compound	space group	functional	V/N [Å³ per atom]
CaMn₄In₈	I4/mmm	DFT-r2SCAN	21.6